First-principles data

Within DFT-r2SCAN, Sr3Zn3Ge2 (strontium zinc germanide) in Cmcm is found to have an energy above hull of 65 meV/atom, a cohesive energy of 2.67 eV/atom, a states at Fermi level of 0.38 per eV per atom, an unenhanced Sommerfeld coefficient of 7.20 mJ/(mol K²) and a density of 4.78 g/cm³.
BaAg2Sn2 intermetallic in I4/mmm was studied in DFT-r2SCAN, where its energy above hull equals 0.0 meV/atom, its cohesive energy equals 3.29 eV/atom, its states at Fermi level equals 0.35 per eV per atom, its unenhanced Sommerfeld coefficient equals 4.15 mJ/(mol K²), its density equals 7.25 g/cm³ and its formation energy with spin-orbit coupling equals -0.432 eV/atom. Experiment gives it a density of 7.47 g/cm³ (ThCr2Si2 type, X-ray density, X-ray diffraction).
Within DFT-r2SCAN, BaRuRhGe2 (barium ruthenium rhodium germanide) in I-4m2 is found to have an energy above hull of 0.0 meV/atom, a cohesive energy of 4.99 eV/atom, a states at Fermi level of 0.37 per eV per atom, an unenhanced Sommerfeld coefficient of 4.35 mJ/(mol K²) and a density of 7.64 g/cm³.
Within DFT-r2SCAN, Y2ScRu intermetallic in Pnma is found to have an energy above hull of 21 meV/atom, a cohesive energy of 4.96 eV/atom, a states at Fermi level of 0.55 per eV per atom, an unenhanced Sommerfeld coefficient of 5.20 mJ/(mol K²) and a density of 5.36 g/cm³.
Within r2SCAN+rVV10, Sr3Ca4Bi4 intermetallic in Immm is found to have an energy above hull of 102 meV/atom, a cohesive energy of 3.21 eV/atom, a states at Fermi level of 0.33 per eV per atom, an unenhanced Sommerfeld coefficient of 8.6 mJ/(mol K²), a density of 5.34 g/cm³ and a formation energy with spin-orbit coupling of -0.927 eV/atom.
V4Fe5Al in P4/mmm was studied in DFT-r2SCAN, where its energy above hull equals 77 meV/atom, its cohesive energy equals 4.67 eV/atom, its states at Fermi level equals 0.63 per eV per atom, its unenhanced Sommerfeld coefficient equals 14.9 mJ/(mol K²) and its density equals 6.89 g/cm³.
Within DFT-r2SCAN, Ca2Pd3In in R-3m is found to have an energy above hull of 0.0 meV/atom, a cohesive energy of 3.90 eV/atom, a states at Fermi level of 0.45 per eV per atom, an unenhanced Sommerfeld coefficient of 6.42 mJ/(mol K²) and a density of 7.03 g/cm³.
Ca2CePaP4 (calcium cerium protactinium phosphide) in P2/m was studied in DFT-r2SCAN, where its energy above hull equals 22 meV/atom, its cohesive energy equals 5.04 eV/atom, its states at Fermi level equals 0.39 per eV per atom, its unenhanced Sommerfeld coefficient equals 7.44 mJ/(mol K²), its density equals 4.84 g/cm³ and its formation energy with spin-orbit coupling equals -1.541 eV/atom.
NaBiSn2S4 (sodium bismuth tin sulfide) in Fmm2 was studied in DFT-r2SCAN, where its energy above hull equals 56 meV/atom, its cohesive energy equals 3.34 eV/atom, its states at Fermi level equals 0.017 per eV per atom, its unenhanced Sommerfeld coefficient equals 0.32 mJ/(mol K²), its density equals 5.03 g/cm³ and its formation energy with spin-orbit coupling equals -0.584 eV/atom.
Within DFT-r2SCAN, Ti5Ir6Cu intermetallic in Immm is found to have an energy above hull of 19 meV/atom, a cohesive energy of 6.68 eV/atom, a states at Fermi level of 0.57 per eV per atom, an unenhanced Sommerfeld coefficient of 16.0 mJ/(mol K²), a density of 13.82 g/cm³ and a formation energy with spin-orbit coupling of -0.833 eV/atom.
Within DFT-r2SCAN, NiPt3Cu4 intermetallic in Immm is found to have an energy above hull of 31 meV/atom, a cohesive energy of 4.79 eV/atom, a states at Fermi level of 0.57 per eV per atom, an unenhanced Sommerfeld coefficient of 10.72 mJ/(mol K²), a density of 14.4 g/cm³ and a formation energy with spin-orbit coupling of -0.118 eV/atom.
Within DFT-r2SCAN, Pd8SbP2 in C2/m is found to have an energy above hull of 26 meV/atom, a cohesive energy of 4.30 eV/atom, a states at Fermi level of 0.32 per eV per atom, an unenhanced Sommerfeld coefficient of 8.2 mJ/(mol K²), a density of 10.24 g/cm³ and a formation energy with spin-orbit coupling of -0.461 eV/atom.
Within r2SCAN+U, AgNiNpO6 (silver nickel neptunium oxide) in P-31c is found to have an energy above hull of 168 meV/atom, a states at Fermi level of 0.25 per eV per atom, an unenhanced Sommerfeld coefficient of 5.31 mJ/(mol K²), a density of 7.56 g/cm³ and a states at Fermi level with spin-orbit coupling of 0.31 per eV per atom.
Ce3Ga in Pm-3m was studied in DFT-r2SCAN, where its energy above hull equals 3 meV/atom, its cohesive energy equals 4.02 eV/atom, its states at Fermi level equals 1.59 per eV per atom, its unenhanced Sommerfeld coefficient equals 15.00 mJ/(mol K²) and its density equals 7.84 g/cm³.
Within DFT-r2SCAN, TiV6Mo3 in P21/m is found to have an energy above hull of 29 meV/atom, a cohesive energy of 5.03 eV/atom, a states at Fermi level of 1.03 per eV per atom, an unenhanced Sommerfeld coefficient of 24.2 mJ/(mol K²) and a density of 7.44 g/cm³.
Within r2SCAN+rVV10, ordered Sn3AsTe0.5S1.5 in C2/m is found to have an energy above hull of 89 meV/atom, a cohesive energy of 3.47 eV/atom, a states at Fermi level of 0.37 per eV per atom, an unenhanced Sommerfeld coefficient of 5.22 mJ/(mol K²), a density of 5.98 g/cm³ and a formation energy with spin-orbit coupling of -0.242 eV/atom.